Calculated properties

compound	space group	case	method	remark	result
triclinic MoLiS₂	P1̄	positive charge carriers (holes)	HSE06 with spin–orbit coupling	-	thermoelectric power (TEP) at 900 K with doping of 1e+18 per cubic centimetre 805 μV/K; thermoelectric power (TEP) at 900 K with doping of 1e+19 per cubic centimetre 616 μV/K; thermoelectric power (TEP) at 900 K with doping of 1e+20 per cubic centimetre 417 μV/K; thermoelectric power (TEP) at 900 K with doping of 1e+21 per cubic centimetre 219 μV/K
3R-tantalum carbosulfide	-	free carriers (electrons)	r2SCAN with spin–orbit coupling	The undoped crystal's own electrons and holes change the coefficient by 10 μV/K or more up to 10²¹ per cm³ at 300 K, up to 10²¹ at 600 K and up to 10²¹ at 900 K, and the second set's often at heavier doping and lower temperature too. Those values hang on the overlap, and on giving electrons and holes the same relaxation time. r2SCAN can close a real gap	thermoelectric power (TEP) at 900 K with doping of 1e+18 per cubic centimetre -22 μV/K; thermoelectric power (TEP) at 900 K with doping of 1e+19 per cubic centimetre -22 μV/K; thermoelectric power (TEP) at 900 K with doping of 1e+20 per cubic centimetre -22 μV/K; thermoelectric power (TEP) at 900 K with doping of 1e+21 per cubic centimetre -19 μV/K
C16H11Cl4CsO6	P-1	holes	HSE06 with spin–orbit coupling	The holes are so heavy that they may hop rather than move in bands, which the calculation assumes	thermoelectric power (TEP) at 900 K with doping of 1e+18 per cubic centimetre 759 μV/K; thermoelectric power (TEP) at 900 K with doping of 1e+19 per cubic centimetre 561 μV/K; thermoelectric power (TEP) at 900 K with doping of 1e+20 per cubic centimetre 362 μV/K; thermoelectric power (TEP) at 900 K with doping of 1e+21 per cubic centimetre 154 μV/K
double perovskite TaInSr₂O₆	-	positive charge carriers (holes)	HSE06 with spin–orbit coupling	-	thermoelectric power (TEP) at 900 K with doping of 1e+18 per cubic centimetre 872 μV/K; thermoelectric power (TEP) at 900 K with doping of 1e+19 per cubic centimetre 674 μV/K; thermoelectric power (TEP) at 900 K with doping of 1e+20 per cubic centimetre 476 μV/K; thermoelectric power (TEP) at 900 K with doping of 1e+21 per cubic centimetre 279 μV/K
CaCu2F8	I422	electrons	HSE06 with spin–orbit coupling	-	thermoelectric power (TEP) at 900 K with doping of 1e+18 per cubic centimetre -836 μV/K; thermoelectric power (TEP) at 900 K with doping of 1e+19 per cubic centimetre -638 μV/K; thermoelectric power (TEP) at 900 K with doping of 1e+20 per cubic centimetre -439 μV/K; thermoelectric power (TEP) at 900 K with doping of 1e+21 per cubic centimetre -242 μV/K
BiGeTe3	P-31m	holes	r2SCAN with spin–orbit coupling	The undoped crystal's own electrons and holes change the coefficient by 10 μV/K or more up to 10¹⁸ per cm³ at 300 K, up to 10¹⁹ at 600 K and up to 10²⁰ at 900 K, and the second set's often at heavier doping and lower temperature too. Those values, of which some even have their sign reversed, hang on the gap, and on giving electrons and holes the same relaxation time. r2SCAN usually makes a gap too narrow. HSE06 gives these bands a gap of 0.08 eV	thermoelectric power (TEP) at 900 K with doping of 1e+18 per cubic centimetre -45 μV/K; thermoelectric power (TEP) at 900 K with doping of 1e+19 per cubic centimetre 30 μV/K; thermoelectric power (TEP) at 900 K with doping of 1e+20 per cubic centimetre 215 μV/K; thermoelectric power (TEP) at 900 K with doping of 1e+21 per cubic centimetre 95 μV/K
Cu2CdGeTe2S2	Fmm2	electrons	r2SCAN with spin–orbit coupling	The undoped crystal's own electrons and holes change the coefficient by 10 μV/K or more up to 10¹⁹ per cm³ at 600 K and up to 10¹⁹ at 900 K, and the second set's often at heavier doping and lower temperature too. Those values hang on the gap, and on giving electrons and holes the same relaxation time. r2SCAN usually makes a gap too narrow. HSE06 gives these bands a gap of 0.72 eV	thermoelectric power (TEP) at 900 K with doping of 1e+18 per cubic centimetre -74 μV/K; thermoelectric power (TEP) at 900 K with doping of 1e+19 per cubic centimetre -117 μV/K; thermoelectric power (TEP) at 900 K with doping of 1e+20 per cubic centimetre -144 μV/K
Ag2AsPSe4	P1	holes	HSE06 with spin–orbit coupling	-	thermoelectric power (TEP) at 900 K with doping of 1e+18 per cubic centimetre 771 μV/K; thermoelectric power (TEP) at 900 K with doping of 1e+19 per cubic centimetre 572 μV/K; thermoelectric power (TEP) at 900 K with doping of 1e+20 per cubic centimetre 374 μV/K; thermoelectric power (TEP) at 900 K with doping of 1e+21 per cubic centimetre 181 μV/K
hexagonal AuLuSi	P6̄m2	positive charge carriers (holes)	r2SCAN with spin–orbit coupling	The undoped crystal's own electrons and holes change the coefficient by 10 μV/K or more up to 10²⁰ per cm³ at 300 K, up to 10²⁰ at 600 K and up to 10²¹ at 900 K, and the second set's often at heavier doping and lower temperature too. Those values, of which some even have their sign reversed, hang on the overlap, and on giving electrons and holes the same relaxation time. r2SCAN can close a real gap. HSE06 gives these bands no gap	thermoelectric power (TEP) at 900 K with doping of 1e+18 per cubic centimetre -22 μV/K; thermoelectric power (TEP) at 900 K with doping of 1e+19 per cubic centimetre -22 μV/K; thermoelectric power (TEP) at 900 K with doping of 1e+20 per cubic centimetre -19 μV/K; thermoelectric power (TEP) at 900 K with doping of 1e+21 per cubic centimetre 12 μV/K
triclinic PtS₄F	P1̄	free carriers (electrons)	r2SCAN with spin–orbit coupling	-	thermoelectric power (TEP) at 900 K with doping of 1e+18 per cubic centimetre -773 μV/K; thermoelectric power (TEP) at 900 K with doping of 1e+19 per cubic centimetre -574 μV/K; thermoelectric power (TEP) at 900 K with doping of 1e+20 per cubic centimetre -377 μV/K; thermoelectric power (TEP) at 900 K with doping of 1e+21 per cubic centimetre -187 μV/K
orthorhombic sodium sulfide	Pnma	free carriers (electrons)	r2SCAN with spin–orbit coupling	-	thermoelectric power (TEP) at 900 K with doping of 1e+18 per cubic centimetre -477 μV/K; thermoelectric power (TEP) at 900 K with doping of 1e+19 per cubic centimetre -283 μV/K; thermoelectric power (TEP) at 900 K with doping of 1e+20 per cubic centimetre -114 μV/K
orthorhombic CdAsP	I2₁2₁2₁	free carriers (electrons)	HSE06 with spin–orbit coupling	-	thermoelectric power (TEP) at 900 K with doping of 1e+18 per cubic centimetre -541 μV/K; thermoelectric power (TEP) at 900 K with doping of 1e+19 per cubic centimetre -347 μV/K; thermoelectric power (TEP) at 900 K with doping of 1e+20 per cubic centimetre -170 μV/K